Calculated properties

orthorhombic CsSrI3 (Cmcm, no. 63) by r2SCAN+rVV10 → main component Vzz of the EFG tensor at Cs 1.78 ×10²¹ V/m², ηQ(Cs) 0.26, absolute value of the nuclear quadrupole coupling constant of cesium 0.148 MHz, highest Cs NQR frequency 0.031 MHz, main component Vzz of the EFG tensor at Sr 1.14 ×10²¹ V/m², ηQ(Sr) 0.02
tetragonal LaRhCuSn2 (P4/nmm, no. 129), 119Sn nuclear gamma resonance (NGR) spectrum by DFT (r2SCAN) → mean isomer shift δ with respect to CaSnO3 or SnO2 1.70 mm/s
glassy Si34.3Ca3O45.2N17.6 by r2SCAN+rVV10 (remark: a learned potential made the glass) → density d 2.49 g/cm3
rhombohedral Mg3Cu2Al7 (R-3m, no. 166) by DFT (r2SCAN) → ħω_p 6.12 eV, Fermi velocity vF (rms) 9.36 ×10⁵ m/s, ρ0λ product 13.0 ×10⁻¹⁶ Ω m², lowest plasma frequency ωp 3.88 eV, ħω_p (max) 6.97 eV, resistivity scaling figure of merit ρλ for the best axis 10.3 ×10⁻¹⁶ Ω m²
okayamalite (Ca2SiB2O7), boron vacancy by r2SCAN with HSE06 band edges (remark: further charges may be stable) → zero-phonon line for hole capture in charge state -3 4.19 eV, Franck–Condon shift for hole capture at charge -3 1.21 eV, mean energy of the phonons coupled to hole capture by a centre of charge -3 68 meV, lower limit of the Huang-Rhys parameter for hole capture at q = -3 17.8, classical barrier for nonradiative hole capture in charge state -3 1.83 eV, PL band maximum ħω_max for radiative capture of a VBM hole in charge state -3 2.97 eV
tetragonal CaLa2Ta2N6 (I4/mmm, no. 139) by r2SCAN shifted to the HSE06 gap → long-wavelength refractive index 2.98, high-frequency dielectric constant 8.90, real refractive index (589 nm) 3.16, long-wavelength birefringence 0.238, birefringence at 589 nm 0.079, direct optical absorption onset E_onset at 1 μm⁻¹ 1.57 eV
I4/mmm In(001) on Fm-3m NaBr(100) by r2SCAN+rVV10 (remark: this method failed a lab check: work of separation) → work of interfacial separation 0.246 J/m²
monoclinic TiO2 (C2/c, no. 15) by SCAN → net magnetization 0.0 μ_B/atom
triclinic C8H12CuN18O6 (P-1, no. 2) by r2SCAN+rVV10 → occupation n_2p per N atom 3.0, occupied N 2p band center relative to the valence band maximum -5.19 eV, occupation n_1s per H atom 0.6, occupied H 1s band center relative to the valence band maximum -6.27 eV
ytterbium aluminium garnet (Yb3Al5O12) by DFT (r2SCAN) → E_hull 0.0 meV/atom, cohesive energy 6.32 eV atom⁻¹, ρ_calc 6.64 g/cm3, ΔHf (incl. SOC) -3.435 eV atom⁻¹; vs measured: density = 6.62 g/cm³ (garnet)
CuInCl4 (I-4) by hybrid DFT (HSE06) (remark: doubtful: it relaxed to a cell whose proportions differ from the given one's by over 8%) → calculated smallest valence-to-conduction band gap at the same k-point 3.098 eV, directionally averaged hole effective mass (harmonic mean) 6.098 m_e
film of tetragonal AuI(001) on monoclinic Ga2O3(100) by r2SCAN+rVV10 with HSE06 band edges → VBO (AuI − Ga2O3) 2.87 eV, CBO (AuI − Ga2O3) 0.802 eV
monoclinic Ca3Pd2Sb4 (C2/m, no. 12) by r2SCAN+rVV10 → volume per atom 25 A^3/atom
monoclinic GdSbO4 (P2/c, no. 13) by hybrid DFT (HSE06) → bulk modulus B0 122 GPa
tetragonal BaCaBi (I4/mmm, no. 139) by r2SCAN+rVV10 → interstitial electron count per f.u. 0.36
hexagonal RhAl6Si2 (P-62m, no. 189) by DFT (r2SCAN) → real part ε1 of the complex permittivity for 633 nm light 15, imaginary permittivity ε″ at 633 nm 45
Be2GeSiAs4 (I-4), at 600 K by DFT (r2SCAN) → median heat-carrier MFP 180 nm, median phonon group velocity (heat-carrying modes) 3.0 km s⁻¹, median τ of heat-carrying phonons 46 ps
tetragonal RaCrF4 (I4/mcm, no. 140) by r2SCAN+U → E_hull 68 meV/atom, ρ_calc 5.42 g/cm3, ΔHf (incl. SOC) -3.401 eV atom⁻¹
tetragonal CdZnS2 (P-4m2, no. 115) by DFT (r2SCAN) → elastic constant C11 108 GPa, elastic constant C12 36.1 GPa, elastic constant C13 59.5 GPa, elastic constant C33 92.1 GPa, elastic constant C44 33.5 GPa, elastic constant C66 13.9 GPa
tetragonal AgZn2AlTe4 (I-42m, no. 121) by DFT (r2SCAN) → lattice thermal conductivity along the most conductive direction at 300 K (BTE, r2SCAN) 4.68 W/(m·K)
CaZnPBr (R-3m) by r2SCAN+rVV10 shifted to the HSE06 gap → long-wavelength refractive index 2.46, high-frequency dielectric constant 6.03, real refractive index (589 nm) 2.64, long-wavelength birefringence 0.094, birefringence at 589 nm 0.150, direct optical absorption onset E_onset at 1 μm⁻¹ 2.95 eV
glassy Y2O3, sulfur substituting for oxygen by hybrid DFT (HSE06) (remark: this method missed its lab check; a learned potential made the glass) → standard deviation of the site distribution of vertical levels for the +2 to +1 transition, referenced to the valence band top 0.29 eV, standard deviation of the site distribution of vertical levels for the +1 to 0 transition, referenced to the valence band top 0.59 eV, standard deviation of the site distribution of vertical levels for the 0 to +1 transition, referenced to the valence band top 0.17 eV
β-BiFeO3 (Pnma, no. 62), external pressure of 4 GPa by PBEsol+DMFT (remark: not the ground state) → largest local d moment surviving at long times in the paramagnet 4.683 μB, highest instantaneous on-site magnetic moment of the d electrons 4.712 μB
α-Zn2V2O7 (C2/c, no. 15), zinc vacancy, growth conditions giving the lowest defect formation energy by r2SCAN with HSE06 band edges → defect formation energy at the valence band maximum (q = +4) 1.78 eV, defect formation energy at the valence band maximum (q = +3) 1.48 eV, defect formation energy at the valence band maximum (q = +2) 1.68 eV, defect formation energy at the valence band maximum (q = +1) 2.05 eV, defect formation energy at the valence band maximum (q = -2) 6.46 eV
trigonal BaCa2MgSi2O8 (P-3, no. 147), fluorine substituting for oxygen, Wyckoff 2d, x = 1/3, y = 2/3, z = 0.01 by r2SCAN with HSE06 band edges → E(+1/−1) - E_VBM 5.42 eV, E_CBM - E(+1/−1) 1.51 eV
orthorhombic Mg2ZnSeS2 (Cmc21, no. 36), chromium substituting for magnesium by r2SCAN, against HSE06's band edges → donor transition level below the conduction band minimum 2.46 eV, depth of the deepest Cr level 1.35 eV, EA − EV 2.83 eV
Na2Li2NiF6 (P-31m) by r2SCAN+U → calculated Eg (direct) 5.51 eV
Sc3Cu2Zn3 (P-62m) by HSE12s → volume per atom 18 A^3/atom
monoclinic N2S3Cl2 (P21, no. 4) by r2SCAN+rVV10 → m* of holes at 17° from the normal to (001) 1.3 m_e, effective mass of holes in the b direction 3.3 m_e, hole mass 17° off the a-axis 6.3 m_e
tetragonal Ga7P2As5 (I-4m2, no. 119) by DFT-PBEsol → calculated widest gap in the density of states around EF 0.752 eV, calculated E_LUMO − E_HOMO 0.752 eV
LaYZn2As2O2 (P4mm), La vacancy by hybrid DFT (HSE06) (remark: further charges may be stable) → E(+1/−3) - E_VBM 0.24 eV, E_CBM - E(+1/−3) 1.34 eV
cubic MnSc2O4 (Fd-3m, no. 227) by r2SCAN+U (remark: without LO-TO splitting) → highest optical phonon frequency at Γ 629 cm-1